CuKCl2 (#166) was studied in r2SCAN+rVV10 shifted to the HSE06 gap, where its threshold energy for direct absorption of 1 per micrometer equals 5.64 eV, its theoretical E_onset − E_g equals 0.86 eV, its threshold energy for direct absorption of 10 per micrometer equals 5.95 eV, its α_dir(589 nm) equals 0.00 per μm and its theoretical maximum power conversion efficiency of a 0.5 μm thick solar cell from direct absorption equals 0.0 %.

Within r2SCAN shifted to the HSE06 gap, FeCaOS (#186) is found to have a threshold energy for direct absorption of 1 per micrometer of 3.00 eV, a theoretical E_onset − E_g of 0.44 eV, a threshold energy for direct absorption of 10 per micrometer of 3.25 eV, an α_dir(589 nm) of 0.00 per μm and a theoretical maximum power conversion efficiency of a 0.5 μm thick solar cell from direct absorption of 3.7 %.

Within r2SCAN+U shifted to the HSE06 gap, Ga2Mn3O8 (#12) is found to have a threshold energy for direct absorption of 1 per micrometer of 3.25 eV, a theoretical E_onset − E_g of 0.28 eV, a threshold energy for direct absorption of 10 per micrometer of 4.07 eV, an α_dir(589 nm) of 0.00 per μm and a theoretical maximum power conversion efficiency of a 0.5 μm thick solar cell from direct absorption of 2.6 %.

Li2B4O7 (#110) was studied in r2SCAN shifted to the HSE06 gap, where its threshold energy for direct absorption of 1 per micrometer equals 8.02 eV, its theoretical E_onset − E_g equals 0.26 eV, its threshold energy for direct absorption of 10 per micrometer equals 8.91 eV, its α_dir(589 nm) equals 0.00 per μm and its theoretical maximum power conversion efficiency of a 0.5 μm thick solar cell from direct absorption equals 0.0 %.

Within r2SCAN+rVV10 shifted to the HSE06 gap, C3H5ClCu2N4S (#15) is found to have a threshold energy for direct absorption of 1 per micrometer of 3.76 eV, a theoretical E_onset − E_g of 0.02 eV, a threshold energy for direct absorption of 10 per micrometer of 3.85 eV, an α_dir(589 nm) of 0.00 per μm and a theoretical maximum power conversion efficiency of a 0.5 μm thick solar cell from direct absorption of 0.4 %.

YbCs2BrCl3 (#107) was studied in r2SCAN+rVV10 shifted to the HSE06 gap, where its threshold energy for direct absorption of 1 per micrometer equals 3.32 eV, its theoretical E_onset − E_g equals 0.43 eV, its threshold energy for direct absorption of 10 per micrometer equals 4.04 eV, its α_dir(589 nm) equals 0.00 per μm and its theoretical maximum power conversion efficiency of a 0.5 μm thick solar cell from direct absorption equals 2.6 %.

Within r2SCAN shifted to the HSE06 gap, OsMg2Na3O6 (#12) is found to have a threshold energy for direct absorption of 1 per micrometer of 2.95 eV, a theoretical E_onset − E_g of 0.10 eV, a threshold energy for direct absorption of 10 per micrometer of 3.16 eV, an α_dir(589 nm) of 0.00 per μm and a theoretical maximum power conversion efficiency of a 0.5 μm thick solar cell from direct absorption of 4.1 %.